Computed values

pekovite (SrSi2B2O8); r²SCAN; E_form -3.0 eV atom⁻¹
LaScZn4 (P6/mmm, hexagonal); r2SCAN+SOC; E_form -0.4 eV atom⁻¹